DFT results

Task: estimate the r²SCAN result for Sr<sub>2</sub>CaRhO<sub>6</sub> in P2<sub>1</sub>/c, #14.
Answer: mean local plus induced spin moment per Rh atom 2.9 μB

Task: estimate the r²SCAN result for a La<sub>6</sub>BO<sub>6</sub>N<sub>3</sub>(010) slab in Cmcm, #63 (2 O termination above LaN).
Answer: energy of occupied surface states above the valence band maximum 0.17 eV and azimuthally averaged tensile surface stress 3.5 N/m

Task: estimate the r²SCAN result for Na<sub>4</sub>InRh<sub>3</sub>O<sub>8</sub> in R-3m, #166.
Answer: electron effective mass m<sub>n</sub>* (density of states) 2.0 m_0, conduction-band effective DOS at 300 K 7.2e+19 cm⁻³, E<sub>CB2</sub> − E<sub>CB1</sub> 0.19 eV, effective hole mass 3.4 m_0, valence-band density-of-states effective mass 6.6 m_0 and N<sub>V</sub> (300 K) 4.3e+20 cm⁻³

Task: estimate the r²SCAN result for hilgardite-type Ca<sub>2</sub>B<sub>5</sub>O<sub>9</sub>Br.
Answer: energy above hull (E<sub>hull</sub>) 0.0 meV per atom, atomization energy per atom 6.45 eV per atom and density ρ 2.95 g/cc

Task: estimate the r²SCAN-L result for a SrRh<sub>2</sub>(10-10) slab in P6<sub>3</sub>/mmc, #194 (t<sub>film</sub> = 14.0 Å).
Answer: mean density of states in a window of roughly ±0.2 eV centred on E<sub>F</sub> 1.136 states/eV per atom

Task: estimate the r²SCAN shifted to the HSE06 gap result for Na<sub>2</sub>HPO<sub>4</sub> in P2<sub>1</sub>, #4.
Answer: direct absorption edge (α = 1 μm⁻¹) 7.53 eV, computed absorption onset energy minus bandgap 0.77 eV, direct absorption edge (α = 10 μm⁻¹) 8.46 eV, direct absorption coefficient at 589 nm 0.00 per μm and ideal solar conversion efficiency of a 0.5 micron thick PV cell without phonon-assisted absorption 0.0 %

Q: What does r²SCAN give for Rb2HfMoN4 in I-4?
A: The N 2p orbital occupancy per atom is 4.2 and the mean energy of the filled nitrogen 2p states measured from the valence band edge is -2.10 eV.

Task: estimate the r²SCAN result for ordered Hf<sub>0.5</sub>Ti<sub>0.5</sub>N in P6<sub>3</sub>/mmc, #194.
Answer: interband ε<sub>2</sub> at 3 eV 5.7 and interband ε<sub>2</sub> at 5 eV 8.7